Calculated properties

optB88-vdW gives L12 Pd3Fe (Pm-3m) a net magnetic moment of 4.27 μB per formula unit. DFT (r2SCAN) gives BaCaPd2O5 (#18) a net magnetic moment of 0.00 μB per formula unit.